Computed values

Formula, Symmetry, Theory, Result
PtPdSn4, #123, HISS, unit cell volume 134.1 Å³; number of formula units Z 1
AlV3C2N2, #187, PET-OMat-S (machine-learned potential), volume of the unit cell (Z = 1) 72.17 Å³
Sr2Ni3, #164, hybrid DFT (HSE06), cell volume V 125.7 Å³; number of formula units Z 1; volume per atom 25.13 Å³
Li3Mg, #225, hybrid DFT (HSE06), unit cell volume 326.6 Å³; number of atoms in the cell 16
LuMgNi2As2, #194, DFT (r2SCAN), unit-cell volume (Z = 2) 194.8 Å³
GaAlTeO6, #113, DFT-PBE, unit cell volume 187.2 Å³; number of formula units Z 2
Ti3Cu, #221, vdW-DF-cx, volume of the conventional unit cell (Z = 1) 60.51 Å³
Sc4Ni13C4, Cmmm, DFT (r2SCAN), cell volume 498.1 Å³; number of atoms in the cell 42
Cu3HfS4, Amm2, DFT (r2SCAN), volume of the unit cell 286.1 Å³; number of formula units Z 2; volume per atom 17.88 Å³
Ba23Sr6CuO30, #1, PBE0, unit cell volume 1213 Å³; number of formula units Z 1
Rb3TaS4, #217, DFT (r2SCAN), conventional cell volume 525.8 Å³; number of atoms in the cell 16
PtNb2Se6, #12, r²SCAN+D3(BJ), unit-cell volume 395.9 Å³; number of atoms in the cell 18; volume per atom 22.00 Å³
ZnNi4O5, C2/m, r²SCAN+U, volume of the unit cell 185.2 Å³; number of formula units Z 2
CuRu2I6, #8, DFT (r2SCAN), cell volume 536.8 Å³; number of formula units Z 2; volume per atom 29.82 Å³
La2SnTe, #15, hybrid DFT (HSE06), cell volume 1119 Å³; number of atoms in the cell 32
KLuIn2Br6, R3, PET-OMat-S (machine-learned potential), conventional cell volume (hexagonal axes) 1174 Å³; number of formula units Z 3
Hf3ZrN4, #221, SevenNet-l3i5 (machine-learned potential), unit cell volume 94.49 Å³; number of formula units Z 1
LuC2, #12, SG4, unit cell volume (Z = 4) 143.5 Å³; volume per atom 11.96 Å³
β-cristobalite SiO2, #122, DFT-PBEsol, unit cell volume (Z = 4) 184.1 Å³
Rb2CuAuCl2Br4, I4/mmm, DFT-PBEsol, unit-cell volume (Z = 2) 579.3 Å³; volume per atom 28.97 Å³
FeMoO4, #13, r²SCAN+U, conventional cell volume (12 atoms) 133.8 Å³; volume per atom 11.15 Å³
AsTeI, #7, r²SCAN+rVV10, unit-cell volume 199.9 Å³; number of formula units Z 2; volume per atom 33.32 Å³
ordered CdS0.8Te0.2, #119, DFT (r2SCAN), unit cell volume 543.2 Å³; number of atoms in the cell 20; volume per atom 27.16 Å³
Sc4Zr2Nb4GeC8, #10, DFT (r2SCAN), conventional cell volume 510.3 Å³; number of atoms in the cell 38
B3As2Sb, #115, DFT (LDA), volume of the unit cell (12 atoms) 179.3 Å³
Y2Hf4O11, #8, DFT-PBE, unit cell volume (Z = 2) 431.8 Å³
Na3Gd3Mg2S8, #5, DFT-PBE, unit cell volume 697.3 Å³; number of formula units Z 2
Ca3Ag3As2P, #190, PET-OMat-S (machine-learned potential), unit cell volume (Z = 2) 383.7 Å³
NaGaGeSe2S2, #5, SCAN, cell volume 360.4 Å³; number of formula units Z 2
KCd2GaSe4, #82, PET-OMat-S (machine-learned potential), conventional cell volume (Z = 2) 500.5 Å³
Cu7Ag, #225, PET-OMat-S (machine-learned potential), cell volume (Z = 4) 403.3 Å³
zinc-blende SiSn, -, revPBE, cell volume 228.1 Å³; number of formula units Z 4; volume per atom 28.51 Å³